Simulation summary

Crystal	Symmetry	System	Functional	Result
Co₂NiSn₄	R3̄m	in the Co₂AgSn₄ lattice	r²SCAN+rVV10	density of states within about 0.2 eV of the Fermi level 0.659 states/eV per atom
TlPO₃ (thallium metaphosphate)	P2₁/c	-	r2SCAN	electron Frohlich coupling 4.47; electron polaron binding 135 meV; electron polaron mass 1.8 m_e; hole Frohlich coupling 11.0; mean longitudinal polar phonon 28 meV
PbIrF7	P-1	-	r²SCAN+rVV10	field gradient Vzz (Pb) -24.7 ×10²¹ V/m²; field gradient's asymmetry (Pb) 0.93
B20 RhSn (201)	-	-	r2SCAN	surface energy 1.19 J/m2
CaY2Pd3	P4/mmm	-	r2SCAN	resistivity times mean free path along worst axis 12.6 ×10⁻¹⁶ Ω m²
α-alumina	-	magnesium-on-aluminum substitution paired with a magnesium-on-aluminum substitution (MgAl–MgAl)	PBE0	transition level above valence band (+1/0) 0.55 eV; transition level above valence band (0/-1) 1.23 eV; transition level above valence band (-1/-2) 1.69 eV
Rb (rubidium)	-	(001)-oriented slab, approximately 11 Å thick, with In on the outermost Rb sites	MS-B86bl	work function 1.92 eV
Y4SiSe3	Pm-3m	-	r2SCAN	colour CIELAB (L*) 60; colour CIELAB (a*) 2; colour CIELAB (b*) -1; colour CIELAB (C*) 3